Simulation summary

formula & functional & remark & result \\
\hline
Ru$_{2}$B$_{3}$(10-10)/PdCoO$_{2}$(01-12) junction & r2SCAN+rVV10 & - & work of separation 3.21 J/m²; shortest distance across 1.41 Å; contact potential -0.0379 eV \\
SnO(001)/CaTiO$_{3}$(010) junction & r2SCAN+rVV10 & - & work of separation 0.576 J/m²; shortest distance across 3.04 Å; interface dipole -0.838 eV \\
YSe(100)/Al(100) junction & r2SCAN+rVV10 & - & work of separation 1.69 J/m²; shortest distance across 3.19 Å; contact potential -1.48 eV \\
CoSi$_{2}$(110)/BiGaO$_{3}$(001) junction & r2SCAN+rVV10 & this method failed a lab check: work of separation & work of separation 1.44 J/m² \\
Fd-3m LaNi2(111) on Fm-3m YSb(100) & r2SCAN+rVV10 & - & work of separation 1.21 J/m²; shortest distance across 2.61 Å; contact potential -0.978 eV \\
SrCO$_{3}$(001)/Ta$_{3}$N$_{5}$(001) junction & r2SCAN+rVV10 & - & work of separation 1.32 J/m²; shortest distance across 2.11 Å; interface dipole -2.29 eV \\
Ta$_{3}$I$_{7}$(001)/BaTiF$_{6}$(10-10) junction & r2SCAN+rVV10 & - & work of separation 0.15 J/m²; shortest distance across 3.03 Å; interface dipole -0.16 eV \\
I41/amd YSi2(001) on P63/mmc BaAgP(10-10) & r2SCAN+rVV10 & this method failed a lab check: work of separation & work of separation 1.15 J/m² \\
Im-3m Ta(110) on R-3m KTbS2(10-14) & r2SCAN+rVV10 & this method failed a lab check: work of separation & work of separation 1.36 J/m² \\
SrO(100)/CdCN$_{2}$(01-12) junction & r2SCAN+rVV10 & - & work of separation 0.582 J/m²; shortest distance across 2.29 Å; interface dipole -0.959 eV \\
C2/c BiO2(100) on F-43m GaP(110) & r2SCAN+rVV10 & - & work of separation 0.83 J/m²; shortest distance across 1.82 Å; interface dipole -0.65 eV \\
InGaSb$_{2}$(100) [zincblende (110)]/YF$_{3}$(010) junction & r2SCAN+rVV10 & - & work of separation 0.321 J/m²; shortest distance across 2.61 Å; interface dipole 0.0791 eV \\